DFT results

Q: What does HSE06 with spin–orbit coupling give for free holes in CuYOSe [P4/nmm]?
A: The Seebeck coefficient at 600 K (doping 1e+18 per cm³) is 650 μV/K, the Seebeck coefficient at 600 K (doping 1e+19 per cm³) is 453 μV/K, the Seebeck coefficient at 600 K (doping 1e+20 per cm³) is 265 μV/K and the Seebeck coefficient at 600 K (doping 1e+21 per cm³) is 111 μV/K.

Task: estimate the HSE06 with spin–orbit coupling result for electron carriers in NbInB₂O₆ [Pmn2₁].
Answer: Seebeck coefficient at 600 K (doping 1e+18 per cm³) -600 μV/K, Seebeck coefficient at 600 K (doping 1e+19 per cm³) -403 μV/K, Seebeck coefficient at 600 K (doping 1e+20 per cm³) -223 μV/K and Seebeck coefficient at 600 K (doping 1e+21 per cm³) -112 μV/K

Q: What does r2SCAN with spin–orbit coupling give for electron carriers in ZnCaSi₃O₈ [P1̄]?
A: The Seebeck coefficient at 600 K (doping 1e+18 per cm³) is -493 μV/K, the Seebeck coefficient at 600 K (doping 1e+19 per cm³) is -297 μV/K and the Seebeck coefficient at 600 K (doping 1e+20 per cm³) is -123 μV/K.

Q: What does r2SCAN with spin–orbit coupling give for electrons in Sr3Ga3Ge2SbO14 [P321]?
A: The Seebeck coefficient at 600 K (doping 1e+18 per cm³) is -463 μV/K, the Seebeck coefficient at 600 K (doping 1e+19 per cm³) is -268 μV/K and the Seebeck coefficient at 600 K (doping 1e+20 per cm³) is -104 μV/K.

Task: estimate the r2SCAN with spin–orbit coupling result for electron carriers in ZrMg₂O₄ [C2/m].
Answer: Seebeck coefficient at 600 K (doping 1e+18 per cm³) -619 μV/K, Seebeck coefficient at 600 K (doping 1e+19 per cm³) -422 μV/K, Seebeck coefficient at 600 K (doping 1e+20 per cm³) -236 μV/K and Seebeck coefficient at 600 K (doping 1e+21 per cm³) -105 μV/K

Task: estimate the HSE06 with spin–orbit coupling result for free holes in In₂Ag₂GeSe₆ [Cc].
Answer: Seebeck coefficient at 600 K (doping 1e+18 per cm³) 667 μV/K, Seebeck coefficient at 600 K (doping 1e+19 per cm³) 469 μV/K, Seebeck coefficient at 600 K (doping 1e+20 per cm³) 280 μV/K and Seebeck coefficient at 600 K (doping 1e+21 per cm³) 124 μV/K

Task: estimate the r2SCAN with spin–orbit coupling result for holes in Ti2FePtSb2 [I-42d] (remark: The undoped crystal's own electrons and holes change the coefficient by 10 μV/K or more up to 10¹⁹ per cm³ at 900 K, and the second set's often at heavier doping and lower temperature too. Those values hang on the gap, and on giving electrons and holes the same relaxation time. HSE06 gives these bands a gap of 1.55 eV).
Answer: Seebeck coefficient at 600 K (doping 1e+18 per cm³) 788 μV/K, Seebeck coefficient at 600 K (doping 1e+19 per cm³) 591 μV/K, Seebeck coefficient at 600 K (doping 1e+20 per cm³) 395 μV/K and Seebeck coefficient at 600 K (doping 1e+21 per cm³) 209 μV/K

Task: estimate the HSE06 with spin–orbit coupling result for electron carriers in BaP₈ [P1̄].
Answer: Seebeck coefficient at 600 K (doping 1e+18 per cm³) -619 μV/K, Seebeck coefficient at 600 K (doping 1e+19 per cm³) -422 μV/K, Seebeck coefficient at 600 K (doping 1e+20 per cm³) -232 μV/K and Seebeck coefficient at 600 K (doping 1e+21 per cm³) -82 μV/K

Q: What does r2SCAN with spin–orbit coupling give for free holes in Sn₂CdBeP₄ [I4̄]?
A: The Seebeck coefficient at 600 K (doping 1e+18 per cm³) is 590 μV/K, the Seebeck coefficient at 600 K (doping 1e+19 per cm³) is 393 μV/K, the Seebeck coefficient at 600 K (doping 1e+20 per cm³) is 213 μV/K and the Seebeck coefficient at 600 K (doping 1e+21 per cm³) is 90 μV/K.

Q: What does r2SCAN with spin–orbit coupling give for free holes in Bi₂P₄O₁₃ [C2/c]?
A: The Seebeck coefficient at 600 K (doping 1e+18 per cm³) is 752 μV/K, the Seebeck coefficient at 600 K (doping 1e+19 per cm³) is 554 μV/K, the Seebeck coefficient at 600 K (doping 1e+20 per cm³) is 356 μV/K and the Seebeck coefficient at 600 K (doping 1e+21 per cm³) is 163 μV/K.

Task: estimate the r2SCAN with spin–orbit coupling result for electron carriers in tricalcium diphosphide [C2/m].
Answer: Seebeck coefficient at 600 K (doping 1e+18 per cm³) -743 μV/K, Seebeck coefficient at 600 K (doping 1e+19 per cm³) -545 μV/K, Seebeck coefficient at 600 K (doping 1e+20 per cm³) -347 μV/K and Seebeck coefficient at 600 K (doping 1e+21 per cm³) -155 μV/K

Q: What does r2SCAN with spin–orbit coupling give for electrons in InGaSb2 [I-42d] (remark: The undoped crystal's own electrons and holes change the coefficient by 10 μV/K or more up to 10¹⁸ per cm³ at 600 K and up to 10¹⁹ at 900 K, and the second set's often at heavier doping and lower temperature too. Those values hang on the gap, and on giving electrons and holes the same relaxation time. r2SCAN usually makes a gap too narrow. HSE06 gives these bands a gap of 0.39 eV)?
A: The Seebeck coefficient at 600 K (doping 1e+18 per cm³) is -117 μV/K and the Seebeck coefficient at 600 K (doping 1e+19 per cm³) is -145 μV/K.

Task: estimate the HSE06 with spin–orbit coupling result for electron carriers in Al₂CuAgTe₄ [I4̄].
Answer: Seebeck coefficient at 600 K (doping 1e+18 per cm³) -386 μV/K, Seebeck coefficient at 600 K (doping 1e+19 per cm³) -217 μV/K, Seebeck coefficient at 600 K (doping 1e+20 per cm³) -141 μV/K and Seebeck coefficient at 600 K (doping 1e+21 per cm³) -95 μV/K

Q: What does HSE06 with spin–orbit coupling give for electrons in Hf2ON2 [I4/mmm]?
A: The Seebeck coefficient at 600 K (doping 1e+18 per cm³) is -559 μV/K, the Seebeck coefficient at 600 K (doping 1e+19 per cm³) is -361 μV/K, the Seebeck coefficient at 600 K (doping 1e+20 per cm³) is -166 μV/K and the Seebeck coefficient at 600 K (doping 1e+21 per cm³) is -27 μV/K.

Task: estimate the HSE06 with spin–orbit coupling result for free holes in ZrCuKSe₃ [Cmcm].
Answer: Seebeck coefficient at 600 K (doping 1e+18 per cm³) 542 μV/K, Seebeck coefficient at 600 K (doping 1e+19 per cm³) 345 μV/K, Seebeck coefficient at 600 K (doping 1e+20 per cm³) 158 μV/K and Seebeck coefficient at 600 K (doping 1e+21 per cm³) 54 μV/K

Task: estimate the HSE06 with spin–orbit coupling result for electron carriers in BiSb₃S₆ [P2₁/m].
Answer: Seebeck coefficient at 600 K (doping 1e+18 per cm³) -515 μV/K, Seebeck coefficient at 600 K (doping 1e+19 per cm³) -319 μV/K and Seebeck coefficient at 600 K (doping 1e+20 per cm³) -140 μV/K

Task: estimate the r2SCAN with spin–orbit coupling result for electron carriers in alpha-selenious anhydride.
Answer: Seebeck coefficient at 600 K (doping 1e+18 per cm³) -681 μV/K, Seebeck coefficient at 600 K (doping 1e+19 per cm³) -483 μV/K, Seebeck coefficient at 600 K (doping 1e+20 per cm³) -289 μV/K and Seebeck coefficient at 600 K (doping 1e+21 per cm³) -124 μV/K

Task: estimate the HSE06 with spin–orbit coupling result for electron carriers in dicesium disulfide [Immm].
Answer: Seebeck coefficient at 600 K (doping 1e+18 per cm³) -587 μV/K, Seebeck coefficient at 600 K (doping 1e+19 per cm³) -389 μV/K, Seebeck coefficient at 600 K (doping 1e+20 per cm³) -201 μV/K and Seebeck coefficient at 600 K (doping 1e+21 per cm³) -63 μV/K

Task: estimate the r2SCAN with spin–orbit coupling result for electron carriers in ordered CdTe₀.₅S₀.₅ [R3m] (remark: The undoped crystal's own electrons and holes change the coefficient by 10 μV/K or more up to 10¹⁸ per cm³ at 600 K and up to 10¹⁹ at 900 K, and the second set's often at heavier doping and lower temperature too. Those values hang on the gap, and on giving electrons and holes the same relaxation time. r2SCAN usually makes a gap too narrow. HSE06 gives these bands a gap of 0.59 eV).
Answer: Seebeck coefficient at 600 K (doping 1e+18 per cm³) -164 μV/K, Seebeck coefficient at 600 K (doping 1e+19 per cm³) -144 μV/K and Seebeck coefficient at 600 K (doping 1e+20 per cm³) -53 μV/K

Task: estimate the HSE06 with spin–orbit coupling result for electron carriers in dibismuth tetroxide [C2/c].
Answer: Seebeck coefficient at 600 K (doping 1e+18 per cm³) -613 μV/K, Seebeck coefficient at 600 K (doping 1e+19 per cm³) -415 μV/K, Seebeck coefficient at 600 K (doping 1e+20 per cm³) -224 μV/K and Seebeck coefficient at 600 K (doping 1e+21 per cm³) -69 μV/K

Q: What does r2SCAN with spin–orbit coupling give for electron carriers in mercury(II) telluride [P3₂21] (remark: The undoped crystal's own electrons and holes change the coefficient by 10 μV/K or more up to 10¹⁹ per cm³ at 900 K, and the second set's often at heavier doping and lower temperature too. Those values hang on the gap, and on giving electrons and holes the same relaxation time. r2SCAN usually makes a gap too narrow. HSE06 gives these bands a gap of 0.89 eV)?
A: The Seebeck coefficient at 600 K (doping 1e+18 per cm³) is -563 μV/K, the Seebeck coefficient at 600 K (doping 1e+19 per cm³) is -375 μV/K, the Seebeck coefficient at 600 K (doping 1e+20 per cm³) is -196 μV/K and the Seebeck coefficient at 600 K (doping 1e+21 per cm³) is -72 μV/K.

Task: estimate the r2SCAN with spin–orbit coupling result for electrons in α-BaZr(PO4)2 [C2/m].
Answer: Seebeck coefficient at 600 K (doping 1e+18 per cm³) -751 μV/K, Seebeck coefficient at 600 K (doping 1e+19 per cm³) -552 μV/K, Seebeck coefficient at 600 K (doping 1e+20 per cm³) -354 μV/K and Seebeck coefficient at 600 K (doping 1e+21 per cm³) -153 μV/K

Task: estimate the r2SCAN with spin–orbit coupling result for electron carriers in InHg₂AgSe₄ [Cm] (remark: The undoped crystal's own electrons and holes change the coefficient by 10 μV/K or more up to 10¹⁸ per cm³ at 300 K, up to 10¹⁹ at 600 K and up to 10¹⁹ at 900 K, and the second set's often at heavier doping and lower temperature too. Those values hang on the gap, and on giving electrons and holes the same relaxation time. r2SCAN usually makes a gap too narrow. HSE06 gives these bands a gap of 0.23 eV).
Answer: Seebeck coefficient at 600 K (doping 1e+18 per cm³) -40 μV/K, Seebeck coefficient at 600 K (doping 1e+19 per cm³) -65 μV/K and Seebeck coefficient at 600 K (doping 1e+20 per cm³) -43 μV/K

Q: What does r2SCAN with spin–orbit coupling give for free holes in C₃H₁₂NNaO₈P₂ [P1̄] (remark: The holes are so heavy that they may hop rather than move in bands, which the calculation assumes)?
A: The Seebeck coefficient at 600 K (doping 1e+18 per cm³) is 726 μV/K, the Seebeck coefficient at 600 K (doping 1e+19 per cm³) is 528 μV/K, the Seebeck coefficient at 600 K (doping 1e+20 per cm³) is 328 μV/K and the Seebeck coefficient at 600 K (doping 1e+21 per cm³) is 114 μV/K.